[DFT-r2SCAN] Ti2Ru3Sn (P4/mmm): EFG tensor eigenvalue Vzz for Ti = 1.23 ×10²¹ V/m², electric field gradient asymmetry η at the titanium nucleus = 0.00, absolute value of eQV_zz/h at the titanium nucleus = 7.35 MHz, maximum titanium nuclear quadrupole resonance (NQR) frequency = 1.57 MHz, EFG tensor eigenvalue Vzz for Sn = -7.79 ×10²¹ V/m², electric field gradient asymmetry η at the tin nucleus = 0.00
[DFT-r2SCAN] Ta4V2C3S3 (C2/c): EFG tensor eigenvalue Vzz for V = 0.64 ×10²¹ V/m², electric field gradient asymmetry η at the vanadium nucleus = 0.13, absolute value of eQV_zz/h at the vanadium nucleus = 0.809 MHz, maximum vanadium nuclear quadrupole resonance (NQR) frequency = 0.173 MHz
[DFT-r2SCAN] MgIrGa3 (P21/m): EFG tensor eigenvalue Vzz for Mg = 1.91 ×10²¹ V/m², electric field gradient asymmetry η at the magnesium nucleus = 0.97, absolute value of eQV_zz/h at the magnesium nucleus = 9.20 MHz, maximum magnesium nuclear quadrupole resonance (NQR) frequency = 2.44 MHz
[DFT-r2SCAN] Ca2RhPd3As4 (P-4m2): EFG tensor eigenvalue Vzz for Ca = 0.40 ×10²¹ V/m², electric field gradient asymmetry η at the calcium nucleus = 0.69, absolute value of eQV_zz/h at the calcium nucleus = 0.394 MHz, maximum calcium nuclear quadrupole resonance (NQR) frequency = 0.080 MHz, EFG tensor eigenvalue Vzz for Rh = -2.07 ×10²¹ V/m², electric field gradient asymmetry η at the rhodium nucleus = 0.00
[r²SCAN+rVV10] C19H10BrCl3O (P-1): EFG tensor eigenvalue Vzz for O = -17.8 ×10²¹ V/m², electric field gradient asymmetry η at the oxygen nucleus = 0.24, absolute value of eQV_zz/h at the oxygen nucleus = 11.0 MHz, maximum oxygen nuclear quadrupole resonance (NQR) frequency = 3.27 MHz, EFG tensor eigenvalue Vzz for Br = 73.2 ×10²¹ V/m², electric field gradient asymmetry η at the bromine nucleus = 0.12
[DFT-r2SCAN] La8Ga2Al (C2/m): EFG tensor eigenvalue Vzz for Ga = 7.12 ×10²¹ V/m², electric field gradient asymmetry η at the gallium nucleus = 0.08, absolute value of eQV_zz/h at the gallium nucleus = 29.4 MHz, maximum gallium nuclear quadrupole resonance (NQR) frequency = 14.7 MHz, EFG tensor eigenvalue Vzz for Al = 1.69 ×10²¹ V/m², electric field gradient asymmetry η at the aluminum nucleus = 0.15
[r²SCAN+rVV10] Cs2MoO2S2 (C2/c): EFG tensor eigenvalue Vzz for S = 3.25 ×10²¹ V/m², electric field gradient asymmetry η at the sulfur nucleus = 0.81, absolute value of eQV_zz/h at the sulfur nucleus = 5.45 MHz, maximum sulfur nuclear quadrupole resonance (NQR) frequency = 3.01 MHz
[DFT-r2SCAN] Cu2Ag7 (I4/mmm): EFG tensor eigenvalue Vzz for Cu = 0.26 ×10²¹ V/m², electric field gradient asymmetry η at the copper nucleus = 0.00, absolute value of eQV_zz/h at the copper nucleus = 1.41 MHz, maximum copper nuclear quadrupole resonance (NQR) frequency = 0.703 MHz